| Formula | Symmetry | System | Theory | Result |
|---|---|---|---|---|
| monoclinic barium strontium calcium sulfide (Ba₂SrCaS₄) | P2/m, No. 10 | at 300 kelvin | r²SCAN+rVV10 | cubic anharmonicity of the forces at classical thermal amplitudes as a percentage of the harmonic term 18; four-phonon scattering as a percentage of all scattering of heat-carrying phonons 6; tunnelling contribution as a percentage of thermal conductivity 3 |
| HfCu4Ag | F-43m | - | r2SCAN meta-GGA | shortest Cu–Cu distance 2.43 angstrom; dNN(Cu–Ag) 2.86 angstrom; dNN(Hf–Cu) 2.86 angstrom |
| orthorhombic C₁₄H₁₀CdN₆Zn | Cccm, No. 66 | - | r²SCAN+rVV10 shifted to the HSE06 gap | n∞ 1.62; ion-clamped dielectric constant 2.62; RI at 589 nm 1.65; optical anisotropy Δn in the long-wavelength limit 0.160; double refraction for 589 nm light 0.176; Vd 31 |
| Nb14PdPt | Cmmm | - | r2SCAN meta-GGA | DOS(EF) 0.91 per eV per atom |